Calculated properties

Compound; Symmetry; Method; Result
Y2CoAs; Amm2; r2SCAN; "second-order elastic constant C11 137 GPa; second-order elastic constant C12 63.9 GPa; second-order elastic constant C13 53.0 GPa; second-order elastic constant C22 141 GPa; second-order elastic constant C23 37.8 GPa; second-order elastic constant C33 149 GPa"
CuPdP2O7; C2/c; r2SCAN; second-order elastic constant C46 16.2 GPa
ScTi9N9; P-1; r2SCAN; "second-order elastic constant C45 -2.7 GPa; second-order elastic constant C46 -10.4 GPa; second-order elastic constant C56 -3.7 GPa"
C5H12AlN; P21/c; r2SCAN+rVV10; second-order elastic constant C46 -1.9 GPa
SrRh4Sb12; Im-3; r2SCAN; "second-order elastic constant C11 178 GPa; second-order elastic constant C12 49.5 GPa; second-order elastic constant C44 39.8 GPa"
In4Ga; P-1; r2SCAN; "second-order elastic constant C11 45.0 GPa; second-order elastic constant C12 40.9 GPa; second-order elastic constant C13 36.0 GPa; second-order elastic constant C22 50.7 GPa; second-order elastic constant C23 37.5 GPa; second-order elastic constant C33 49.1 GPa"
alpha-Sr2V2O7; P-1; r2SCAN; "second-order elastic constant C11 109 GPa; second-order elastic constant C12 20.7 GPa; second-order elastic constant C13 37.8 GPa; second-order elastic constant C22 104 GPa; second-order elastic constant C23 40.5 GPa; second-order elastic constant C33 127 GPa"
Sc2Pt2GaAl3; Cm; r2SCAN; second-order elastic constant C46 2.0 GPa
KNbO(P2O7); P21/c; r2SCAN; "second-order elastic constant C11 80.5 GPa; second-order elastic constant C12 14.7 GPa; second-order elastic constant C13 16.5 GPa; second-order elastic constant C22 80.6 GPa; second-order elastic constant C23 23.7 GPa; second-order elastic constant C33 42.0 GPa"
agmantinite (Ag2MnSnS4); -; r2SCAN and PBEsol+U; "second-order elastic constant C11 76.5 GPa; second-order elastic constant C12 43.9 GPa; second-order elastic constant C13 40.0 GPa; second-order elastic constant C22 75.4 GPa; second-order elastic constant C23 47.4 GPa; second-order elastic constant C33 94.3 GPa"
PtSi (platinum monosilicide); I4/mcm; r2SCAN; "second-order elastic constant C11 156 GPa; second-order elastic constant C12 142 GPa; second-order elastic constant C13 79.3 GPa; second-order elastic constant C33 339 GPa; second-order elastic constant C44 49.5 GPa; second-order elastic constant C66 73.2 GPa"
MnSb4O12; P1; r2SCAN+U; "second-order elastic constant C45 0.9 GPa; second-order elastic constant C46 -0.2 GPa; second-order elastic constant C56 1.1 GPa"
Pb15TiO17; Pmm2; r2SCAN+rVV10 and r2SCAN; "second-order elastic constant C11 86.5 GPa; second-order elastic constant C12 74.2 GPa; second-order elastic constant C13 22.8 GPa; second-order elastic constant C22 88.0 GPa; second-order elastic constant C23 24.0 GPa; second-order elastic constant C33 29.8 GPa"
Y3Pd2In2; Cmmm; r2SCAN; "second-order elastic constant C44 30.6 GPa; second-order elastic constant C55 55.4 GPa; second-order elastic constant C66 45.3 GPa"
BaLaAg2; Pmn21; r2SCAN; "second-order elastic constant C11 54.2 GPa; second-order elastic constant C12 28.9 GPa; second-order elastic constant C13 29.4 GPa; second-order elastic constant C22 47.7 GPa; second-order elastic constant C23 25.9 GPa; second-order elastic constant C33 50.0 GPa"
CuMg30AlO32; P4/mmm; r2SCAN; "second-order elastic constant C11 299 GPa; second-order elastic constant C12 100 GPa; second-order elastic constant C13 102 GPa; second-order elastic constant C33 300 GPa; second-order elastic constant C44 151 GPa; second-order elastic constant C66 150 GPa"
TaCo6Al5; Cmmm; r2SCAN; "second-order elastic constant C44 135 GPa; second-order elastic constant C55 140 GPa; second-order elastic constant C66 80.1 GPa"
MoPd4; I4/m; r2SCAN; second-order elastic constant C16 -30.8 GPa
Mg2Rh5B4; Fmmm; r2SCAN; "second-order elastic constant C44 63.8 GPa; second-order elastic constant C55 63.1 GPa; second-order elastic constant C66 58.8 GPa"
Ba2CaP2; P21/c; r2SCAN+rVV10; "second-order elastic constant C44 13.6 GPa; second-order elastic constant C55 14.7 GPa; second-order elastic constant C66 19.5 GPa; second-order elastic constant C15 -4.7 GPa; second-order elastic constant C25 0.5 GPa; second-order elastic constant C35 0.6 GPa"
Cu2MnInSe4; I-42m; r2SCAN; "second-order elastic constant C11 74.0 GPa; second-order elastic constant C12 55.7 GPa; second-order elastic constant C13 54.1 GPa; second-order elastic constant C33 72.0 GPa; second-order elastic constant C44 22.7 GPa; second-order elastic constant C66 26.2 GPa"
ThP4O12; P-1; r2SCAN; "second-order elastic constant C11 92.7 GPa; second-order elastic constant C12 24.7 GPa; second-order elastic constant C13 16.4 GPa; second-order elastic constant C22 104 GPa; second-order elastic constant C23 38.0 GPa; second-order elastic constant C33 102 GPa"
AgB2PO6; C2/c; r2SCAN+rVV10; second-order elastic constant C46 -6.0 GPa
LaGaGe; P3m1; r2SCAN; "second-order elastic constant C11 146 GPa; second-order elastic constant C12 36.3 GPa; second-order elastic constant C13 44.5 GPa; second-order elastic constant C33 94.6 GPa; second-order elastic constant C44 63.0 GPa; second-order elastic constant C14 -19.1 GPa"